First-principles data

Formula  Space group  Method  Result
Ta4NBr  P4mm  vdW-DF-cx  volume of the unit cell 99.72 Å³; number of formula units Z 1
Ti4RhCu  P4/mmm  DFT (PBEsol)  cell volume (Z = 1) 89.60 Å³
PbTe  Pm-3m  GFN1-xTB (tight binding)  unit cell volume (Z = 1) 50.94 Å³
Cs2BaPbCl6  P4/mmm  DFT (PBE)  cell volume V 411.0 Å³; number of formula units Z 1